Y2NiIr4Ge3 in P-4m2
functional: r2SCAN
main component Vzz of the EFG tensor at Y: 2.23 ×10²¹ V/m²
electric field gradient asymmetry η at the yttrium nucleus: 0.89
main component Vzz of the EFG tensor at Ni: -1.36 ×10²¹ V/m²
electric field gradient asymmetry η at the nickel nucleus: 0.00
Ni quadrupolar coupling constant CQ (absolute value): 5.32 MHz
frequency of the uppermost Ni NQR line: 2.66 MHz

GdTi₀.₁₂₅Ga₀.₈₇₅O₃ in #62, randomly substituted solid solution
functional: r2SCAN+U
average Ti–O nearest-neighbor distance: 2.03 angstrom
average Ga–O nearest-neighbor distance: 1.99 angstrom

rhombohedral ordered Cd₀.₈Zn₀.₂S in #160, Cr substitutional on Zn (CrZn)
functional: r2SCAN with HSE06 band edges
remark: further charges may be stable
number of unpaired spins in charge state +2: 2
number of unpaired spins in charge state +1: 3
number of unpaired spins in charge state 0: 4

monoclinic NaTlCoCl₄ in #11
functional: r2SCAN+U+rVV10
hole effective mass at 2° from the c axis: 1.3 m0
hole effective mass along the b axis: 5.9 m0
hole effective mass at 2° from the a* axis: 13 m0

hexagonal MgRhP in #189
functional: r2SCAN
elastic constant C11: 272 GPa
elastic constant C12: 93.6 GPa
elastic constant C13: 95.0 GPa
elastic constant C33: 245 GPa
elastic constant C44: 51.4 GPa

I4/mmm La2BiO2(101) on P63/mmc BaAgSb(10-12)
functional: r2SCAN+rVV10
remark: this method failed a lab check: work of separation
work of separation W_sep: 0.86 J m⁻²

orthorhombic Y₂NiIrAl in #44
functional: r2SCAN
400–700 nm absorption cross section per volume of a sphere in water in the small-particle limit: 18 μm²/μm³
700–1350 nm absorption cross section per volume of a sphere in water in the small-particle limit: 5.7 μm²/μm³

CsNdCdTe3 in Cmcm
functional: r2SCAN+rVV10 shifted to the HSE06 gap
remark: 4f levels left out
calculated blueshift of the absorption onset from the bandgap: 0.16 eV
photon energy at which the direct absorption coefficient reaches 10 μm⁻¹: 2.77 eV
coefficient of direct absorption for 589 nm light: 0.00 per μm
maximum theoretical PV efficiency for a 0.5-micrometer-thick absorber (direct absorption only): 15.1 %

RbYO2 in P63/mmc
functional: PBEsol
lowest ω_opt(Γ) (< 0 if imaginary): 51.83 cm^-1
average κL at 300 K: 7.844 W m-1 K-1
lattice thermal conductivity perpendicular to the c axis at 300 K: 9.179 W m-1 K-1
lattice thermal conductivity in the c direction at 300 K: 5.175 W m-1 K-1
orientation-averaged phonon thermal conductivity at 300 K for isotopically pure material: 7.918 W m-1 K-1
orientationally averaged electronic relative permittivity εr,∞: 3.786

tetragonal ordered Hf₀.₅Ti₀.₅Ta₀.₅Nb₀.₅ in #99
functional: r2SCAN
electronic density of states N(EF) with SO coupling: 1.15 per eV per atom
cohesive energy with SOC: 6.08 eV/atom

monoclinic Sr₂Ti₃O₈ in #12
functional: r2SCAN
density: 4.29 g/cc

calcium hexafluoroplatinate (011̄2) [R3̄]/InGaSb₂(100) [P4̄m2] [zincblende (110)]
functional: r2SCAN+rVV10
work of separation W_sep: 0.55 J m⁻²
shortest nearest-neighbour distance across the interface: 2.00 angstrom
potential step due to the interface dipole: 0.62 eV

L10 VIr in P4/mmm, Ta substituting for V, 1 in 16
functional: MACE-MPA-0 (machine-learned potential)
energy of substitution: -0.2 eV

tetragonal Fe₃Ni₂Cu₃ in #99
functional: r2SCAN
G-modulus: 68 GPa
tensile modulus: 181 GPa

trigonal IrCu₂ in #164
functional: r2SCAN
ρλ product along the least favorable axis: 9.01 ×10⁻¹⁶ Ω m²

trigonal Sc₂YN₃ in #164
functional: LDA
lowest ω_opt(Γ) (< 0 if imaginary): 157.3 cm^-1